DFT results

At the DFT (r2SCAN) level, Mn2VTe4 (C2/m) shows a nearest neighbours (Mn–Te) of 2.77 Å and a nearest neighbours (V–Te) of 2.77 Å.
According to DFT (r2SCAN), CaBiIn2O6 (No. 146) has a nearest neighbours (In–O) of 2.13 Å, a nearest neighbours (Bi–O) of 2.26 Å and a nearest neighbours (Ca–O) of 2.32 Å.
At the DFT (r2SCAN) level, Y6P3TeSe2 (No. 12) shows a nearest neighbours (Y–P) of 2.75 Å, a nearest neighbours (Y–Se) of 2.97 Å and a nearest neighbours (Y–Te) of 3.06 Å.
At the DFT (r2SCAN) level, K4CuZn3F12 (No. 229) shows a nearest neighbours (Cu–F) of 2.02 Å, a nearest neighbours (Zn–F) of 2.02 Å and a nearest neighbours (K–F) of 2.86 Å.
According to DFT (r2SCAN), ordered Sc7Hf0.5Ti0.5 (No. 38) has a nearest neighbours (Sc–Ti) of 3.13 Å, a nearest neighbours (Sc–Hf) of 3.14 Å and a nearest neighbours (Sc–Sc) of 3.15 Å.
At the r2SCAN+U+rVV10 level, titanous chloride (No. 2) shows a nearest neighbours (Ti–Cl) of 2.38 Å.
According to DFT (r2SCAN), Ba(O2)2 (C2/c) has a nearest neighbours (O–O) of 1.28 Å and a nearest neighbours (Ba–O) of 2.75 Å.
At the r2SCAN+rVV10 level, CuAlCr4Te8 (No. 216) shows a nearest neighbours (Cu–Te) of 2.59 Å, a nearest neighbours (Al–Te) of 2.62 Å and a nearest neighbours (Cr–Te) of 2.71 Å.
At the DFT (r2SCAN) level, CuMnScSe3 (No. 11) shows a nearest neighbours (Cu–Se) of 2.40 Å, a nearest neighbours (Sc–Se) of 2.68 Å and a nearest neighbours (Mn–Se) of 2.79 Å.
At the r2SCAN+rVV10 level, TaNi2Te3 (No. 11) shows a nearest neighbours (Ni–Ni) of 2.49 Å, a nearest neighbours (Ni–Te) of 2.51 Å and a nearest neighbours (Ni–Ta) of 2.62 Å.
At the r2SCAN+U level, Cs2BiCu3F12 (No. 166) shows a nearest neighbours (Cu–F) of 1.90 Å, a nearest neighbours (Bi–F) of 2.15 Å and a nearest neighbours (Cs–F) of 3.18 Å.
At the DFT (r2SCAN) level, InNbB2O6 (No. 31) shows a nearest neighbours (B–O) of 1.35 Å, a nearest neighbours (Nb–O) of 1.79 Å and a nearest neighbours (In–O) of 2.65 Å.
At the DFT (r2SCAN) level, CsRb2EuF6 (C2/m) shows a nearest neighbours (Eu–F) of 2.23 Å, a nearest neighbours (Rb–F) of 2.78 Å and a nearest neighbours (Cs–F) of 2.89 Å.
According to DFT (r2SCAN), SrAu4Te (No. 216) has a nearest neighbours (Au–Au) of 2.85 Å, a nearest neighbours (Au–Te) of 3.35 Å and a nearest neighbours (Sr–Au) of 3.35 Å.
According to DFT (r2SCAN), YbAgMo2O8 (No. 82) has a nearest neighbours (Mo–O) of 1.78 Å, a nearest neighbours (Yb–O) of 2.36 Å and a nearest neighbours (Ag–O) of 2.47 Å.
At the r2SCAN+U level, Li2CeMoO4 (No. 119) shows a nearest neighbours (Mo–O) of 2.13 Å, a nearest neighbours (Li–O) of 2.22 Å and a nearest neighbours (Ce–O) of 2.25 Å.
At the DFT (r2SCAN) level, CrMn2AlB4 (No. 47) shows a nearest neighbours (B–B) of 1.74 Å, a nearest neighbours (Mn–B) of 2.17 Å, a nearest neighbours (Cr–B) of 2.28 Å and a nearest neighbours (Al–B) of 2.29 Å.
According to r2SCAN+rVV10, C11H8Fe2O7S2 (P-1) has a nearest neighbours (H–C) of 1.09 Å, a nearest neighbours (C–O) of 1.15 Å, a nearest neighbours (C–C) of 1.51 Å, a nearest neighbours (Fe–C) of 1.76 Å and a nearest neighbours (C–S) of 1.82 Å.
According to r2SCAN+rVV10, PuICl6 (No. 12) has a nearest neighbours (Pu–Cl) of 2.45 Å and a nearest neighbours (I–Cl) of 2.61 Å.
According to r2SCAN+rVV10, Rb2PtTeS (No. 44) has a nearest neighbours (Pt–S) of 2.42 Å, a nearest neighbours (Pt–Te) of 2.61 Å and a nearest neighbours (Rb–S) of 3.38 Å.
At the DFT (r2SCAN) level, Pt3Cd2Ga (No. 166) shows a nearest neighbours (Pt–Ga) of 2.52 Å and a nearest neighbours (Cd–Cd) of 2.87 Å.
According to r2SCAN+rVV10, PdTeO3 (P21/m) has a nearest neighbours (Te–O) of 1.89 Å and a nearest neighbours (Pd–O) of 2.02 Å.
According to DFT (r2SCAN), pyrite-type SnO2 (Pa-3) has a nearest neighbours (Sn–O) of 2.08 Å.
According to r2SCAN+rVV10, KTl2HoCl6 (No. 148) has a nearest neighbours (Ho–Cl) of 2.61 Å, a nearest neighbours (K–Cl) of 3.03 Å and a nearest neighbours (Tl–Cl) of 3.19 Å.
According to DFT (r2SCAN), Ti6RhC4 (No. 63) has a nearest neighbours (Ti–C) of 2.07 Å and a nearest neighbours (Ti–Rh) of 2.46 Å.
According to DFT (r2SCAN), NiPd12In3 (No. 123) has a nearest neighbours (Ni–Pd) of 2.69 Å, a nearest neighbours (Pd–Pd) of 2.69 Å and a nearest neighbours (Pd–In) of 2.81 Å.
According to DFT (r2SCAN), ThNiAl (No. 189) has a nearest neighbours (Ni–Al) of 2.59 Å and a nearest neighbours (Th–Ni) of 2.92 Å.
At the r2SCAN+U level, K2NaNpF6 (P21/c) shows a nearest neighbours (Na–F) of 2.30 Å, a nearest neighbours (Np–F) of 2.31 Å and a nearest neighbours (K–F) of 2.63 Å.
According to DFT (r2SCAN), Ba2IrPtSn4 (No. 38) has a nearest neighbours (Ir–Sn) of 2.75 Å, a nearest neighbours (Pt–Sn) of 2.78 Å, a nearest neighbours (Ba–Ir) of 3.44 Å and a nearest neighbours (Ba–Pt) of 3.46 Å.
At the DFT (r2SCAN) level, La2Zn5Ge (Cmcm) shows a nearest neighbours (Zn–Ge) of 2.52 Å, a nearest neighbours (Zn–Zn) of 2.52 Å and a nearest neighbours (La–Zn) of 3.14 Å.
At the DFT (r2SCAN) level, Ir5Ge7 (No. 107) shows a nearest neighbours (Ir–Ge) of 2.39 Å.
According to DFT (r2SCAN), YRhSi2 (R-3m) has a nearest neighbours (Rh–Si) of 2.42 Å and a nearest neighbours (Y–Si) of 2.96 Å.